First-principles data

r²SCAN+rVV10 run on cobalt antimony sulfide [#198] finished: unit-cell volume (12 atoms) = 196.1 Å³
WC run on Al3AuP4 [#156] finished: unit-cell volume (Z = 1) = 164.9 Å³
PBEsol run on hexagonal lanthanum chloride finished: unit-cell volume (8 atoms) = 206.7 Å³
PET-OMat-S (machine-learned potential) run on IrRu3 [#164] finished: unit-cell volume (Z = 2) = 111.7 Å³
PBEsol run on RhFe2Cr [#119] (remark: doubtful) finished: unit-cell volume (Z = 2) = 95.14 Å³
r²SCAN+U+rVV10 run on Ti8ScCl18 [#1] finished: unit-cell volume (Z = 1) = 616.7 Å³
PET-MAD-S 1.6 (machine-learned potential) run on Li2CsCl2I [#11] finished: unit-cell volume (Z = 2) = 376.0 Å³
PET-OMAD-S (machine-learned potential) run on Hg4SeTe3 [#115] finished: unit-cell volume = 265.2 Å³, number of formula units Z = 1